Calculated properties

Q: What does DFT (LDA) give for WLuN3 (No. 15)?
A: The net magnetic moment is 0.00 μB/formula unit.